First-principles data

r2SCAN-L predicts that Sr₂Ga₃Al [#187] has a unit cell volume of 155.4 Å³ and a number of formula units Z of 1.

r2SCAN gives Y₃AuZn [#63] a unit cell volume (20 atoms) of 500.8 Å³.

r2SCAN predicts that KV₄O₈ [#87] has a unit cell volume of 287.6 Å³ and a number of atoms in the cell of 26.

r2SCAN+rVV10 predicts that NaScPuBr₆ [#163] has a unit cell volume of 558.7 Å³ and a number of formula units Z of 2.